Calculated properties

DFT (r2SCAN) run on AgCsMgSe₂ in Cmme, #67 finished: volume of the conventional unit cell (20 atoms) = 610.9 Å³, volume per atom = 30.55 Å³
DFT (r2SCAN) run on InIrO₆Sc in P3̄1c, #163 finished: conventional cell volume (Z = 2) = 213.5 Å³
DFT (r2SCAN) run on Cu3BS4 in I-42m finished: unit cell volume (Z = 2) = 250.6 Å³
DFT (r2SCAN) run on AlBiO₁₆Sn₆ in P2, #3 finished: volume of the unit cell (24 atoms) = 279.6 Å³, volume per atom = 11.65 Å³